Calculated properties

BiTlTeSe (space group C2/m) by rev-vdW-DF2 -> orientationally averaged effective hole mass (harmonic average) 0.137 mₑ, mixing enthalpy with respect to R-3m TlBiSe2 and R-3m TlBiTe2 5.322 meV/atom
Ca2PI (space group R-3m) by HSE06@PBE -> calculated band gap 2.43 eV
CrF3 (space group P42/mnm) by r2SCAN+U -> density 3.85 g/cc, decomposition energy (negative if stable) 37 meV/atom; vs measured: CrF3 (rhombohedral, R-3c): density = 3.8 g/cm³
Cs2TeSe3 (space group Cm) by r2SCAN, static, by perturbation theory -> static Kurtz–Perry effective NLO coefficient dKP 36.37 pm/V, static SHG d_max (parallel polarizations) 82.52 pm/V
AlTaB4 (space group P6/mmm) by r²SCAN -> density 7.90 g/cc, cohesive energy per atom 6.43 eV atom⁻¹, N(EF) 0.11 per eV per atom
BeN3Cl (space group Pnna) by r2SCAN+rVV10 (remark: without LO-TO splitting) -> ω_max(Γ) 2377 cm⁻¹
Nb6PbSn (space group Pm-3) by r²SCAN -> volume 18.9 Å³ per atom
Rb2BiSbTe4 (space group R-3m) by r2SCAN+rVV10 -> volume 37.5 Å³ per atom